DFT results

We ran r2SCAN+rVV10 on Zn$_{3}$Al$_{2}$Se$_{6}$ (C2) and found that its E$_{f}$ is -0.91 eV/atom.